compound  space group  measured  theory  μ_Mn [μB]
MnF3  Pm-3m  MnF3 (monoclinic, C2/c): ordered moment = 4 μB (for Mn, neutron diffraction)  r2SCAN+U  3.47